DFT results

DFT-r2SCAN predicts that Ca7Al3N2 (space group Cmmm, No. 65) has a cell volume per atom of 23.8 Å^3/atom.

DFT-r2SCAN predicts that Na2SrGdF8 (space group I-4m2, No. 119) has a cell volume per atom of 14.2 Å^3/atom.